Calculated properties

formula	space group	theory	ρ × λ (worst axis) [×10⁻¹⁶ Ω m²]	current spin polarization [%]
EuYRh2B2N2	P4mm	DFT-r2SCAN	30.7	-40